Computed values

Calculations on CeHg3Se2F6 (No. 12) with r2SCAN+SOC yield a magnitude of the valence-band spin splitting of 0.00 meV, a valence-band spin-splitting constant of 0.00 eV Å, a conduction band spin-splitting energy of 0.00 meV and a conduction-band spin-splitting constant α of 0.00 eV Å.
Calculations on Sb3O4F (No. 14) with r2SCAN+SOC yield a magnitude of the valence-band spin splitting of 0.00 meV, a valence-band spin-splitting constant of 0.00 eV Å, a conduction band spin-splitting energy of 0.00 meV and a conduction-band spin-splitting constant α of 0.00 eV Å.
With r2SCAN+SOC, we obtain for Sr2GeS4 (No. 62) a magnitude of the valence-band spin splitting of 0.00 meV, a valence-band spin-splitting constant of 0.00 eV Å, a conduction band spin-splitting energy of 0.00 meV and a conduction-band spin-splitting constant α of 0.00 eV Å.
With r2SCAN+SOC, we obtain for Rb2KAlAs2 (No. 72) a magnitude of the valence-band spin splitting of 0.00 meV, a valence-band spin-splitting constant of 0.00 eV Å, a conduction band spin-splitting energy of 0.00 meV and a conduction-band spin-splitting constant α of 0.00 eV Å.